DFT results

## CaBrF (calcium fluoride bromide) (No. 216)
TM results
unit-cell volume (12 atoms): 265.2 Å³
volume per atom: 22.10 Å³